Computed values

Formula & Symmetry & Method & Remark & Result \\
\hline
tetragonal V$_{3}$Mo$_{2}$Rh & P4/mmm & rev-vdW-DF2 & - & volume of the conventional unit cell (Z = 1) 84.35 Å³; volume per atom 14.06 Å³ \\
marcasite CrSb$_{2}$ & - & vdW-DF-cx & - & volume of the conventional unit cell (Z = 2) 133.3 Å³; volume per atom 22.22 Å³ \\
hexagonal Rh$_{6}$Ge$_{4}$Bi & P$\bar{6}$m2 & PBE & - & volume of the conventional unit cell 175.3 Å³; number of atoms in the cell 11; volume per atom 15.94 Å³ \\
triclinic Ba$_{2}$IrBiO$_{6}$ & P$\bar{1}$ & r²SCAN & doubtful & volume of the conventional unit cell 152.8 Å³; number of atoms in the cell 10 \\